DFT results

According to r²SCAN+rVV10, AgBiSeS in P6_3mc, #186 has a volume of the unit cell of 206.2 Å³, a number of formula units Z of 2 and a volume per atom of 25.78 Å³.
At the DFT (PBEsol) level, Ca2PbO3 in P-3m1, #164 shows a unit cell volume (Z = 1) of 89.04 Å³.
According to PBE+U, Ca2NiAs2O8 in C2/m, #12 has a unit-cell volume of 377.0 Å³ and a number of atoms in the cell of 26.
At the r2SCAN meta-GGA level, Fe3Pt12Zn in P4/mmm shows a unit-cell volume (Z = 1) of 234.7 Å³.
According to PET-OMat-S+D3(BJ) (machine-learned potential), ScBr2I in C2/m, #12 has a unit cell volume (Z = 4) of 525.4 Å³ and a volume per atom of 32.84 Å³.
According to DFT (PBEsol), BaSrPb2S4 in P2/m has a cell volume V of 220.3 Å³ and a number of formula units Z of 1.
At the r²SCANh level, RbLiPtF6 in P312, #149 shows a unit cell volume (Z = 1) of 147.3 Å³ and a volume per atom of 16.37 Å³.
According to r²SCAN+rVV10, La6P2SBr3 in C2/m, #12 has a unit cell volume of 671.5 Å³, a number of atoms in the cell of 24 and a volume per atom of 27.98 Å³.